When In4AuPtY2 (space group Amm2, No. 38) is calculated with r2SCAN meta-GGA, the ΔE_hull is 23 meV atom⁻¹, the E_coh per atom is 4.14 eV atom⁻¹, the DOS at E_F is 0.25 per eV per atom, the band value of the electronic specific heat coefficient is 4.80 mJ/(mol K²), the density ρ is 9.57 g/cm³ and the spin-orbit-corrected formation energy per atom is -0.776 eV atom⁻¹.

We ran r2SCAN meta-GGA on Au5Cs8H (space group I-4, No. 82) and found that its ΔE_hull is 35 meV atom⁻¹, its E_coh per atom is 2.05 eV atom⁻¹, its DOS at E_F is 0.95 per eV per atom, its band value of the electronic specific heat coefficient is 31.4 mJ/(mol K²), its density ρ is 5.55 g/cm³ and its spin-orbit-corrected formation energy per atom is -0.238 eV atom⁻¹.

We ran r2SCAN meta-GGA on Ba2Pd4In3Sb (space group P-4m2) and found that its ΔE_hull is 79 meV atom⁻¹, its E_coh per atom is 3.74 eV atom⁻¹, its DOS at E_F is 0.42 per eV per atom, its band value of the electronic specific heat coefficient is 10.0 mJ/(mol K²), its density ρ is 7.84 g/cm³ and its spin-orbit-corrected formation energy per atom is -0.721 eV atom⁻¹.

We ran r2SCAN meta-GGA on Ru3BaO12 (space group R3c, No. 161) and found that its ΔE_hull is 123 meV atom⁻¹, its E_coh per atom is 4.49 eV atom⁻¹, its DOS at E_F is 0.75 per eV per atom, its band value of the electronic specific heat coefficient is 28.5 mJ/(mol K²) and its density ρ is 2.96 g/cm³.

We ran r2SCAN meta-GGA on neptunium monocarbide (NpC) (space group R-3m, No. 166) and found that its ΔE_hull is 116 meV atom⁻¹, its E_coh per atom is 6.18 eV atom⁻¹, its DOS at E_F is 0.67 per eV per atom, its band value of the electronic specific heat coefficient is 3.14 mJ/(mol K²), its density ρ is 12.92 g/cm³ and its spin-orbit-corrected formation energy per atom is -0.249 eV atom⁻¹. When NpC (NaCl type, Fm-3m) is measured, the Sommerfeld coefficient is 42.2 mJ/(mol K²).

When Au3Y2Si2 (space group C2/m, No. 12) is calculated with r2SCAN meta-GGA, the ΔE_hull is 113 meV atom⁻¹, the E_coh per atom is 4.69 eV atom⁻¹, the DOS at E_F is 0.28 per eV per atom, the band value of the electronic specific heat coefficient is 4.69 mJ/(mol K²), the density ρ is 10.14 g/cm³ and the spin-orbit-corrected formation energy per atom is -0.733 eV atom⁻¹.

We ran r2SCAN meta-GGA on Mo6Cr7 (space group R-3m) and found that its ΔE_hull is 265 meV atom⁻¹, its E_coh per atom is 4.21 eV atom⁻¹, its DOS at E_F is 1.05 per eV per atom, its band value of the electronic specific heat coefficient is 32.2 mJ/(mol K²) and its density ρ is 8.91 g/cm³.

When Ni3RhGa4 (space group R3) is calculated with r2SCAN meta-GGA, the ΔE_hull is 37 meV atom⁻¹, the E_coh per atom is 4.29 eV atom⁻¹, the DOS at E_F is 0.57 per eV per atom, the band value of the electronic specific heat coefficient is 10.80 mJ/(mol K²) and the density ρ is 9.07 g/cm³.